Computed values

[r2SCAN+rVV10] P63/mmc Sr(10-10) on R-3m CuGaO2(01-12): closest atomic contact across the interface = 2.34 angstrom, interface dipole potential step ΔV = -1.20 eV
[r2SCAN+rVV10] Sc₅Si₃(101̄0)/La₂O₂Se(011̄1): closest atomic contact across the interface = 2.12 angstrom, interface dipole potential step ΔV = 0.727 eV